Computed values

compound; space group; theory; electron density of states mass [m_e]; effective density of conduction states at 300 K [per cm³]; distance to the next conduction band of its spin [eV]; distance to the conduction bottom of the other spin [eV]; hole mass [m_e]; hole density of states mass [m_e]
Ra2CmRuO6; Fm-3m; r2SCAN; 0.84; 1.9e+19; 0.92; 2.59; 0.82; 1.9